First-principles data

At the r²SCAN+U level, YbUSi2O7 (space group C2) shows a volume of 14 Å³/atom. At the r2SCAN level, As1 Ge1 Ti1 (space group P4/nmm) shows a volume of 17 Å³/atom.